## monoclinic Zn2AgY2 in C2/m
DFT (r2SCAN) results
E above hull: 59 meV/atom
atomisation energy per atom: 3.15 eV/atom
Fermi-level density of states: 0.60 per eV per atom
bare linear specific-heat coefficient γ_b: 7.10 mJ/(mol K²)
mass per unit volume: 6.30 g/cm³

## Mg2Ir5GaSi2 in P4/mbm
DFT (r2SCAN) results
E above hull: 38 meV/atom
atomisation energy per atom: 5.72 eV/atom
Fermi-level density of states: 0.30 per eV per atom
bare linear specific-heat coefficient γ_b: 7.0 mJ/(mol K²)
mass per unit volume: 12.78 g/cm³
ΔH_f (incl. SOC): -0.567 eV/atom

## orthorhombic Al3ZnSr2 in Pmm2
DFT (r2SCAN) results
E above hull: 54 meV/atom
atomisation energy per atom: 2.89 eV/atom
Fermi-level density of states: 0.46 per eV per atom
bare linear specific-heat coefficient γ_b: 6.48 mJ/(mol K²)
mass per unit volume: 3.38 g/cm³

## CaIr2Ga5 in Immm
DFT (r2SCAN) results
E above hull: 80 meV/atom
atomisation energy per atom: 4.35 eV/atom
Fermi-level density of states: 0.35 per eV per atom
bare linear specific-heat coefficient γ_b: 6.64 mJ/(mol K²)
mass per unit volume: 8.96 g/cm³
ΔH_f (incl. SOC): -0.522 eV/atom

## A15 AlNb3
DFT (r2SCAN) results
E above hull: 37 meV/atom
atomisation energy per atom: 5.95 eV/atom
Fermi-level density of states: 1.65 per eV per atom
bare linear specific-heat coefficient γ_b: 15.52 mJ/(mol K²)
mass per unit volume: 7.29 g/cm³
observed: Sommerfeld coefficient 43.2 mJ/(mol K²) (A15), density 7.3 g/cm³ (A15)

## monoclinic Cu4Mg5 in C2/m
DFT (r2SCAN) results
E above hull: 64 meV/atom
atomisation energy per atom: 2.72 eV/atom
Fermi-level density of states: 0.24 per eV per atom
bare linear specific-heat coefficient γ_b: 5.13 mJ/(mol K²)
mass per unit volume: 4.33 g/cm³

## La6IrGa2 in Amm2
DFT (r2SCAN) results
E above hull: 29 meV/atom
atomisation energy per atom: 4.58 eV/atom
Fermi-level density of states: 0.75 per eV per atom
bare linear specific-heat coefficient γ_b: 15.93 mJ/(mol K²)
mass per unit volume: 7.33 g/cm³
ΔH_f (incl. SOC): -0.535 eV/atom

## Rh2AuIn in Fm-3m
DFT (r2SCAN) results
E above hull: 101 meV/atom
atomisation energy per atom: 4.34 eV/atom
Fermi-level density of states: 1.02 per eV per atom
bare linear specific-heat coefficient γ_b: 9.64 mJ/(mol K²)
mass per unit volume: 13.34 g/cm³
ΔH_f (incl. SOC): -0.176 eV/atom

## Y3RuGe2 in Pnma
DFT (r2SCAN) results
E above hull: 46 meV/atom
atomisation energy per atom: 5.21 eV/atom
Fermi-level density of states: 0.58 per eV per atom
bare linear specific-heat coefficient γ_b: 8.22 mJ/(mol K²)
mass per unit volume: 6.17 g/cm³

## tetragonal Ga4Cu3NiLa2 in P-4m2
DFT (r2SCAN) results
E above hull: 28 meV/atom
atomisation energy per atom: 4.05 eV/atom
Fermi-level density of states: 0.72 per eV per atom
bare linear specific-heat coefficient γ_b: 16.9 mJ/(mol K²)
mass per unit volume: 7.39 g/cm³

## orthorhombic Co2Y6Te in Immm
DFT (r2SCAN) results
E above hull: 98 meV/atom
atomisation energy per atom: 4.37 eV/atom
Fermi-level density of states: 0.55 per eV per atom
bare linear specific-heat coefficient γ_b: 11.61 mJ/(mol K²)
mass per unit volume: 5.54 g/cm³
ΔH_f (incl. SOC): -0.316 eV/atom

## tetragonal BiLa8Sb5 in I-4
r²SCAN+rVV10 results
E above hull: 5 meV/atom
atomisation energy per atom: 4.90 eV/atom
Fermi-level density of states: 1.11 per eV per atom
bare linear specific-heat coefficient γ_b: 36.7 mJ/(mol K²)
mass per unit volume: 7.01 g/cm³
ΔH_f (incl. SOC): -1.302 eV/atom

## rhombohedral Sn4Pt2Ru in R-3m
DFT (r2SCAN) results
E above hull: 86 meV/atom
atomisation energy per atom: 4.72 eV/atom
Fermi-level density of states: 0.42 per eV per atom
bare linear specific-heat coefficient γ_b: 7.00 mJ/(mol K²)
mass per unit volume: 10.96 g/cm³
ΔH_f (incl. SOC): -0.311 eV/atom

## triclinic IrNi9Cr2 in P-1
DFT (r2SCAN) results
E above hull: 63 meV/atom
atomisation energy per atom: 4.64 eV/atom
Fermi-level density of states: 1.17 per eV per atom
bare linear specific-heat coefficient γ_b: 33.2 mJ/(mol K²)
mass per unit volume: 10.16 g/cm³
ΔH_f (incl. SOC): 0.019 eV/atom

## tetragonal Zn3Au4Ag in P4/mmm
DFT (r2SCAN) results
E above hull: 18 meV/atom
atomisation energy per atom: 2.80 eV/atom
Fermi-level density of states: 0.25 per eV per atom
bare linear specific-heat coefficient γ_b: 4.72 mJ/(mol K²)
mass per unit volume: 14.06 g/cm³
ΔH_f (incl. SOC): -0.185 eV/atom

## Tl2HgPtBr6 in Fm-3m
r²SCAN+rVV10 results
E above hull: 104 meV/atom
atomisation energy per atom: 2.62 eV/atom
Fermi-level density of states: 0.08 per eV per atom
bare linear specific-heat coefficient γ_b: 1.9 mJ/(mol K²)
mass per unit volume: 6.95 g/cm³
ΔH_f (incl. SOC): -0.523 eV/atom